Computed values

[r2SCAN+rVV10] FrNa₂PS₄ (I-42m): first-neighbor distance r(P–S) = 2.05 angstrom, first-neighbor distance r(Na–S) = 2.83 angstrom, first-neighbor distance r(Fr–S) = 3.51 angstrom
[r2SCAN] VWIr₂ (Cmmm): first-neighbor distance r(V–Ir) = 2.72 angstrom, first-neighbor distance r(W–Ir) = 2.72 angstrom
[r2SCAN] Mg₂Ag₆In (P4₂/mnm): first-neighbor distance r(Mg–Ag) = 2.86 angstrom, first-neighbor distance r(Ag–In) = 2.88 angstrom
[r2SCAN] germania (I4/m): first-neighbor distance r(Ge–O) = 1.87 angstrom
[r2SCAN] Sc₆Ir₂In (Immm): first-neighbor distance r(Sc–Ir) = 2.59 angstrom, first-neighbor distance r(Ir–In) = 2.99 angstrom, first-neighbor distance r(Sc–In) = 2.99 angstrom
[r2SCAN+rVV10] Rb₄AcU₃Te₈ (R-3m): first-neighbor distance r(U–Te) = 3.21 angstrom, first-neighbor distance r(Ac–Te) = 3.31 angstrom, first-neighbor distance r(Rb–Te) = 3.58 angstrom
[r2SCAN] AgBiIn4S8 (R3m): first-neighbor distance r(In–S) = 2.50 angstrom, first-neighbor distance r(Ag–S) = 2.51 angstrom, first-neighbor distance r(Bi–S) = 2.70 angstrom
[r2SCAN] K4ZnSi2O7 (P-1): first-neighbor distance r(Si–O) = 1.60 angstrom, first-neighbor distance r(Zn–O) = 1.99 angstrom, first-neighbor distance r(K–O) = 2.66 angstrom